Task: estimate the full matrix elements in PBEsol, on HSE06's bands result for monoclinic Ba2Pb3O8 in C2/m.
Answer: electron mobility μ_e (full matrix elements) 87 cm²/(V s)

Task: estimate the full matrix elements in PBEsol, on HSE06's bands result for rhombohedral ZnAlAsS in R3m.
Answer: electron mobility μ_e (full matrix elements) 590 cm²/(V s)

Q: What does full matrix elements in PBEsol, on HSE06's bands give for monoclinic CsCuAu2S2 in C2/m?
A: The electron mobility μ_e (full matrix elements) is 100 cm²/(V s).